Calculated properties

Y2Pt2Ag (Immm) | PET-OMat-S (machine-learned potential) | lowest zone-centre optic mode frequency (negative when imaginary) 69.53 cm-1